Computed values

- trigonal MgTi₃Se₆ (No. 162): r2SCAN+rVV10 volume of the conventional unit cell 214.1 Å³, number of atoms in the cell 10
- α-cristobalite SiO2 (P43212): PET-OMat-S (machine-learned potential) volume of the conventional unit cell (Z = 4) 183.1 Å³
- Cs2MoTlF6 (Fm-3m): MACE-MPA-0 (machine-learned potential) volume of the conventional unit cell (Z = 4) 908.4 Å³
- orthorhombic AgCuZn₂ (No. 59): vdW-DF2 volume of the conventional unit cell 134.1 Å³, number of atoms in the cell 8, volume per atom 16.77 Å³
- Ag (Im-3m): PET-MAD-S 1.6 (machine-learned potential) volume of the conventional unit cell (2 atoms) 35.10 Å³
- monoclinic V₂O₃(OH) (No. 6): r2SCAN+rVV10 volume of the conventional unit cell (Z = 1) 61.39 Å³
- tetragonal La₁₆Pd₁₅SnSb₃₂ (No. 121): r2SCAN+rVV10 volume of the conventional unit cell 3287 Å³, number of formula units Z 2, volume per atom 25.68 Å³
- rhombohedral ordered Hg₀.₂Zn₀.₈S (No. 160): PET-OMat-S (machine-learned potential) volume of the conventional unit cell (hexagonal axes, 30 atoms) 642.9 Å³, volume per atom 21.43 Å³